{"formula": "La₂Ir₃NiAs₂P₂", "sg": "#115", "case": "1/1 SL", "xc": "PBEsol+DMFT", "γ [mJ/(mol K²)]": 19.96}
{"formula": "Zr₃NbTi₂Ge₄", "sg": "#38", "case": "+0.8% isotropic strain within the (100) plane", "xc": "PBEsol+DMFT", "γ [mJ/(mol K²)]": 22.48}